First-principles data

compound & case & functional & transition level above valence band (+1/0) [eV] & transition level below conduction band (+1/0) [eV] \\
\hline
maricite-type AgMgVO$_4$ & F at the O position, site 4c at 0.38 0.25 0.71 & HSE06 & 2.21 & 1.61 \\